{"compound": "Ta4Mo", "space_group": "I4/mmm, No. 139", "method": "DFT (r2SCAN)", "shortest Ta–Mo bond length [angstrom]": 2.79, "Ta–Ta nearest-neighbor distance [angstrom]": 2.84}
{"compound": "Cs3Rb2US6", "space_group": "C2/m", "method": "r2SCAN+rVV10", "shortest U–S bond length [angstrom]": 2.56, "shortest Rb–S bond length [angstrom]": 3.29, "shortest Cs–S bond length [angstrom]": 3.38}
{"compound": "Ba2RhAs", "space_group": "P21/m, No. 11", "method": "r2SCAN+rVV10", "shortest Rh–As bond length [angstrom]": 2.52, "shortest Ba–Rh bond length [angstrom]": 2.97}
{"compound": "SrCo(PO4)2", "space_group": "R-3", "method": "r2SCAN+U", "shortest P–O bond length [angstrom]": 1.52, "shortest Co–O bond length [angstrom]": 1.87, "shortest Sr–O bond length [angstrom]": 2.74}
{"compound": "Sr2PtO4", "space_group": "I41/acd, No. 142", "method": "DFT (r2SCAN)", "shortest Pt–O bond length [angstrom]": 2.01, "shortest Sr–O bond length [angstrom]": 2.43}
{"compound": "ScHfCoRu", "space_group": "P4mm", "method": "DFT (r2SCAN)", "shortest Hf–Co bond length [angstrom]": 2.73, "shortest Hf–Ru bond length [angstrom]": 2.75, "shortest Sc–Co bond length [angstrom]": 2.78}
{"compound": "K3PaO4", "space_group": "P2/c, No. 13", "method": "DFT (r2SCAN)", "shortest Pa–O bond length [angstrom]": 2.09, "shortest K–O bond length [angstrom]": 2.61}
{"compound": "Sc6ZrIn5", "space_group": "Immm, No. 71", "method": "DFT (r2SCAN)", "shortest Sc–In bond length [angstrom]": 3.05, "shortest Sc–Zr bond length [angstrom]": 3.17}
{"compound": "La2RhGa2", "space_group": "C2/m, No. 12", "method": "DFT (r2SCAN)", "shortest Rh–Ga bond length [angstrom]": 2.53, "shortest La–Rh bond length [angstrom]": 3.02, "shortest La–Ga bond length [angstrom]": 3.07}
{"compound": "SrMgInSn2", "space_group": "I-4m2, No. 119", "method": "DFT (r2SCAN)", "shortest In–Sn bond length [angstrom]": 2.97, "shortest Mg–Sn bond length [angstrom]": 2.97, "shortest Sr–Sn bond length [angstrom]": 3.60}
{"compound": "YScTeO6", "space_group": "P-31c, No. 163", "method": "DFT (r2SCAN)", "shortest Te–O bond length [angstrom]": 1.93, "shortest Sc–O bond length [angstrom]": 2.10, "shortest Y–O bond length [angstrom]": 2.31}
{"compound": "Ba2MgGa3Ge4", "space_group": "P-4m2", "method": "DFT (r2SCAN)", "shortest Ga–Ge bond length [angstrom]": 2.58, "shortest Mg–Ge bond length [angstrom]": 2.74, "shortest Ba–Ge bond length [angstrom]": 3.44}